Simulation summary

Task: estimate the r2SCAN result for Sc$_{5}$As$_{4}$Te in Immm.
Answer: worst-axis ρ$_{0λ}$ 48.1 ×10⁻¹⁶ Ω m²

Task: estimate the r2SCAN result for PdAu$_{14}$In in Amm2.
Answer: worst-axis ρ$_{0λ}$ 15.1 ×10⁻¹⁶ Ω m²

Q: What does r2SCAN give for Ni$_{5}$Rh$_{2}$Cu in I4/mmm?
A: The worst-axis ρ$_{0λ}$ is 9.47 ×10⁻¹⁶ Ω m² and the degree of spin polarization of the current is 42 %.

Task: estimate the r2SCAN result for HfTi2Ir in Immm.
Answer: worst-axis ρ$_{0λ}$ 29.3 ×10⁻¹⁶ Ω m²

Q: What does r2SCAN give for HfCr$_{2}$Pt$_{9}$ in P4/mmm?
A: The worst-axis ρ$_{0λ}$ is 16.8 ×10⁻¹⁶ Ω m² and the degree of spin polarization of the current is 3 %.

Q: What does r2SCAN give for ErTi$_{2}$Ga$_{4}$ in I4/mmm?
A: The worst-axis ρ$_{0λ}$ is 23.1 ×10⁻¹⁶ Ω m².

Task: estimate the r2SCAN result for Cu$_{4}$Au$_{5}$Zn in P4/mmm.
Answer: worst-axis ρ$_{0λ}$ 10.2 ×10⁻¹⁶ Ω m²

Task: estimate the r2SCAN result for Y$_{2}$PtAg in Pmc2$_{1}$.
Answer: worst-axis ρ$_{0λ}$ 25.8 ×10⁻¹⁶ Ω m²

Q: What does r2SCAN give for ZrV$_{2}$Ni$_{4}$As$_{4}$ in Pm?
A: The worst-axis ρ$_{0λ}$ is 194 ×10⁻¹⁶ Ω m².

Q: What does r2SCAN give for Pd$_{8}$InP$_{2}$ in C2/m?
A: The worst-axis ρ$_{0λ}$ is 21.0 ×10⁻¹⁶ Ω m².

Q: What does r2SCAN give for Ru2WAl in P4/mmm?
A: The worst-axis ρ$_{0λ}$ is 46.3 ×10⁻¹⁶ Ω m².

Task: estimate the r2SCAN result for CoRh5 in P4/mmm.
Answer: worst-axis ρ$_{0λ}$ 14.7 ×10⁻¹⁶ Ω m²